DFT results

1. orthorhombic NbNiRuPt [Pmmm, no. 47]: r²SCAN average volume per atom 14.1 A^3/atom
2. rhombohedral K3Bi3NpS8 [R-3m, no. 166]: r2SCAN+rVV10 conduction-band effective mass 12.00 mₑ
3. orthorhombic Ba3Se2S [Immm, no. 71]: r2SCAN+rVV10 specific heat capacity at constant volume cV (T = 298 K) 0.242 J g⁻¹ K⁻¹
4. weberite Na2MgInF7: r²SCAN conduction-band effective mass 0.63 mₑ
5. orthorhombic TiNi5 [Cmmm, no. 65]: r²SCAN unit cell dimension a 3.530 angstrom, unit-cell edge length b 10.57 angstrom, lattice constant c 3.562 angstrom, volumetric mass density 8.534 g/cm³, mean nearest-neighbour distance 2.472 angstrom, avg. distance from Ni to its 12 NNs 2.500 angstrom
6. cubic Ba2ZrSnO6 [Fm-3m, no. 225], under an applied pressure of 1.5 GPa: GGA-PBEsol frequency of the lowest Γ-point optical mode (negative values denote imaginary frequencies) 28.21 cm-1, average high-frequency dielectric constant 4.673, zero-frequency electronic refractive index (directional average) 2.162, double refraction (ne − no) 0.000
7. orthorhombic SrS3 [Aea2, no. 41], N substituting for S, Wyckoff position 8b at (0.14, 0.17, 0.64), most favourable chemical potential limit for the defect: r2SCAN+rVV10 with HSE06 band edges (remark: further charges may be stable) energy of formation for net charge 0 with the electron chemical potential at the VBM 2.69 eV, energy of formation for net charge -1 with the electron chemical potential at the VBM 3.73 eV
8. monoclinic ZrTiVSi6 [Cm, no. 8]: PET-OMAD-S (machine-learned potential) (remark: doubtful: it relaxed to a cell whose proportions differ from the given one's by over 8%) incompressibility 135 GPa
9. monoclinic BaSrScTaO6 [Cm, no. 8]: r²SCAN frequency of the lowest Γ-point optical mode (negative values denote imaginary frequencies) 14.50 cm-1, average high-frequency dielectric constant 4.424, zero-frequency electronic refractive index (directional average) 2.103
10. RbCeTa2O7 [P4/mmm]: r2SCAN+U calculated Eg 1.24 eV
11. Ta2Cr3B4 [P21/c]: r²SCAN average volume of tantalum atoms by Bader partitioning 11.9 Å3, average volume of chromium atoms by Bader partitioning 9.0 Å3, average volume of boron atoms by Bader partitioning 9.5 Å3
12. orthorhombic Y6RhTe2 [Pnma, no. 62]: r2SCAN+rVV10 closest Y–Rh contact distance 2.90 angstrom, closest Y–Te contact distance 3.05 angstrom
13. tetragonal Ag2BeSiS4 [I-4, no. 82]: Slack's formula on r2SCAN's elastic constants Slack-model lattice thermal conductivity κL at 300 K 1.7 W m⁻¹ K⁻¹
14. cubic Rh [Fm-3m, no. 225], 600 K: r²SCAN size of cubic forces relative to harmonic forces in per cent for classical thermal motion 21, 100 × τ_4ph⁻¹/τ_total⁻¹ for heat-carrying modes 40, percent of lattice heat conduction due to interband phonon tunneling 0.00
15. triclinic V4O5F7 [P1, no. 1]: r2SCAN+U E_f -2.77 eV per atom
16. orthorhombic ErCoAg [Imma, no. 74]: PET-OMat-S (machine-learned potential) frequency of the lowest Γ-point optical mode (negative values denote imaginary frequencies) 26.60 cm-1